Computed values

At the r2SCAN shifted to the HSE06 gap level, monoclinic Y(SeO4)Cl [C2/m, monoclinic] shows a refractive index at 589 nm (along b) of 1.74, a refractive index at 589 nm (at 3° from c) of 1.84 and a refractive index at 589 nm (nearly perpendicular to the bc plane) of 1.87.

At the r2SCAN shifted to the HSE06 gap level, orthorhombic Y2(CN2)NCl [Cmmm, orthorhombic] shows a refractive index at 589 nm (along a) of 2.19, a refractive index at 589 nm (along b) of 2.28 and a refractive index at 589 nm (along c) of 2.13.

At the r2SCAN shifted to the HSE06 gap level, rhombohedral ThRuH6 [R-3m, rhombohedral] shows a refractive index at 589 nm (across c) of 2.92 and a refractive index at 589 nm (along c) of 2.98.

According to r2SCAN shifted to the HSE06 gap, monoclinic NaCaAlSi2O7 [P21, monoclinic] has a refractive index at 589 nm (along b) of 1.60, a refractive index at 589 nm (at 15° from c) of 1.60 and a refractive index at 589 nm (at 17° from a) of 1.61. In experiments on NaCaAlSi2O7 (sodium melilite, P-421m), the refractive index is 1.58 (at 589 nm, in the basal plane).